- MnHfF6 in Fm-3m, spins tetrahedral: LDA+U net spin moment 0.00 Bohr magnetons per atom
- monoclinic Ba2Cu2S5Th in C2/m: DFT (r2SCAN) net spin moment 0.00 Bohr magnetons per atom
- orthorhombic Cu3RbSc2Te5 in Cmcm: DFT (r2SCAN) net spin moment 0.00 Bohr magnetons per atom
- monoclinic C2CdNaO6 in C2/c: DFT (r2SCAN) net spin moment 0.10 Bohr magnetons per atom
- pyrite-type MnSe2 in Pa-3: MS2 (remark: in its own antiferromagnetic order) net spin moment 0.00 Bohr magnetons per atom [lab value: MnSe2 (P-3m1): saturation moment per atom 1.3 μB (monolayer, film, approximate, MBE-grown on GaSe-seeded GaAs)]
- Mn2Al4Si5O18 in Cccm: r2SCAN+U net spin moment 0.00 Bohr magnetons per atom
- orthorhombic IrRh2Sn in Pmmn: DFT (r2SCAN) net spin moment 0.00 Bohr magnetons per atom
- LaYAg in I4mm: DFT (r2SCAN) net spin moment 0.42 Bohr magnetons per atom
- monoclinic CaF5Lu in C2/c: DFT (r2SCAN) net spin moment 0.00 Bohr magnetons per atom
- MnAlP in Pnma: DFT (r2SCAN) net spin moment 0.00 Bohr magnetons per atom
- orthorhombic CFeY2 in Immm: r2SCAN+rVV10 net spin moment 0.00 Bohr magnetons per atom
- fcc Th: r2SCAN+D4 net spin moment 0.00 Bohr magnetons per atom